Simulation summary

Compound; Space group; Method; Intraband plasma frequency [eV]; Root mean square (RMS) electron velocity on the Fermi surface [×10⁵ m/s]; ρλ [×10⁻¹⁶ Ω m²]; Smallest principal plasma frequency [eV]; Maximum Drude plasma frequency [eV]; ρλ product along the best axis [×10⁻¹⁶ Ω m²]
tetragonal Ni6SnV; P4/mmm, No. 123; r²SCAN; 2.73; 2.35; 17.5; 2.67; 2.83; 16.2